Computed values

ilmenite-type TiSnO3 (space group R-3) by Boltzmann equation in r²SCAN+rVV10 → share of the lattice thermal conductivity that is tunnelling between modes at 300 K by the Boltzmann equation in r2SCAN 3.14 %, mean width of the phonons, as a share of their frequency, at 300 K by the Boltzmann equation in r2SCAN 3.17 %, mean lattice thermal conductivity in r2SCAN with dispersion forces at 300 K 10.6 W/(m K)
AgBaS4V (space group P2_1/m) by r²SCAN with spin–orbit coupling (remark: The undoped crystal's own electrons and holes change the coefficient by 10 μV/K or more up to 10¹⁸ per cm³ at 900 K, and the second set's often at heavier doping and lower temperature too. Those values hang on the gap, and on giving electrons and holes the same relaxation time. r2SCAN usually makes a gap too narrow) → undoped conductivity over relaxation time (best conducting, 600 K) 0.00018 ×10¹⁸ per Ω m s, undoped conductivity over relaxation time (best conducting, 900 K) 0.012 ×10¹⁸ per Ω m s, undoped conductivity over relaxation time (second, 600 K) 0.00014 ×10¹⁸ per Ω m s, undoped conductivity over relaxation time (second, 900 K) 0.0093 ×10¹⁸ per Ω m s, undoped conductivity over relaxation time (third, 600 K) 0.00010 ×10¹⁸ per Ω m s, undoped conductivity over relaxation time (third, 900 K) 0.0066 ×10¹⁸ per Ω m s